hexagonal BaHgO2 [P-6m2] was studied in HSE06 hybrid DFT, where its cell volume V (4 atoms) equals 92.68 Å³ and its volume per atom equals 23.17 Å³.
monoclinic Ag2CdSiSe3S [Pc] was studied in r2SCAN meta-GGA, where its cell volume V equals 397.8 Å³ and its number of atoms in the cell equals 16.
Within MACE-MPA-0 (machine-learned potential), monoclinic YInCu2Sn2S6 [C2] is found to have a cell volume V of 528.9 Å³, a number of atoms in the cell of 24 and a volume per atom of 22.04 Å³.
Within r2SCAN meta-GGA, cubic Cs2InCrCl6 [Fm-3m] (remark: not the ground state) is found to have a cell volume V (Z = 4) of 1211 Å³ and a volume per atom of 30.28 Å³.
Within r2SCAN meta-GGA, Sr2CaRuO6 [Fm-3m] (remark: not the ground state) is found to have a cell volume V (Z = 4) of 550.5 Å³.
Within vdW-DF3-opt2, alpha-samarium [R-3m] is found to have a cell volume V (hexagonal axes) of 290.2 Å³ and a number of atoms in the cell of 9.
orthorhombic Ti5As3 [Pnma] was studied in r2SCAN meta-GGA, where its cell volume V equals 511.0 Å³ and its number of atoms in the cell equals 32.
alpha-MoSi2 [I4/mmm] was studied in DFT (PBEsol), where its cell volume V equals 79.61 Å³ and its number of formula units Z equals 2.
tetragonal Sn2BiNbO6 [P4/mmm] was studied in DFT (PBE), where its cell volume V equals 153.9 Å³ and its number of formula units Z equals 1.
Within r2SCAN meta-GGA, hexagonal GaRhO3 [P6_3/mmc] is found to have a cell volume V (Z = 2) of 105.0 Å³.
Within SevenNet-l3i5 (machine-learned potential), monoclinic GaPV2O8 [C2/m] is found to have a cell volume V of 271.0 Å³, a number of atoms in the cell of 24 and a volume per atom of 11.29 Å³.
Within r2SCAN+D3(BJ), Sn2Se3 [C2/m] is found to have a cell volume V (Z = 2) of 260.0 Å³.
Within r2SCAN meta-GGA, tetragonal Cs2CaPdF6 [I4/mmm] is found to have a cell volume V of 379.8 Å³ and a number of formula units Z of 2.
Within r2SCAN meta-GGA, Sc2Au [Pnma] is found to have a cell volume V (Z = 4) of 255.1 Å³.
Within HSE06 hybrid DFT, hexagonal Zr4AlC2Sb [P-6m2] is found to have a cell volume V (8 atoms) of 139.8 Å³.
Within EAM (force field), orthorhombic MoPtPd [Imm2] is found to have a cell volume V (6 atoms) of 92.83 Å³.